Simulation summary

BNGS (space group #150), holes by r2SCAN with spin–orbit coupling (remark: The holes are so heavy that they may hop rather than move in bands, which the calculation assumes) -> Seebeck coefficient at 900 K and a carrier concentration of 1e+18 cm⁻³ 823 μV K⁻¹, Seebeck coefficient at 900 K and a carrier concentration of 1e+19 cm⁻³ 625 μV K⁻¹, Seebeck coefficient at 900 K and a carrier concentration of 1e+20 cm⁻³ 427 μV K⁻¹, Seebeck coefficient at 900 K and a carrier concentration of 1e+21 cm⁻³ 230 μV K⁻¹
Ba3In2P4 (space group C2/c), In vacancy, in the growth that favours it most by r2SCAN+rVV10 with HSE06 band edges (remark: further charges may be stable) -> E_f(q = +3, EF = E_VBM) 0.85 eV, E_f(q = +2, EF = E_VBM) 1.11 eV, E_f(q = +1, EF = E_VBM) 1.34 eV, E_f(q = 0, EF = E_VBM) 2.11 eV, E_f(q = -1, EF = E_VBM) 2.84 eV, E_f(q = -3, EF = E_VBM) 4.89 eV